Calculated properties

formula; symmetry; case; theory; lowest optical phonon at the zone centre (negative if imaginary) [cm⁻¹]
Co2 Pd1 Pt1 Si2; P4mm; +1.5% uniaxial strain along [110]; PET-OMat-S (machine-learned potential); 85.19
B4 Cr1; Immm; -; PET-OMat-S (machine-learned potential); 426.3
ordered Ga0.25Al0.75As0.25Sb0.75; R3m; +3% uniaxial strain along [1-100], other dimensions held; PET-OMat-S+D3(BJ) (machine-learned potential); 37.66
ordered Hf0.5Zr0.5VGe; I4mm; -; PET-OMAD-S (machine-learned potential); 110.1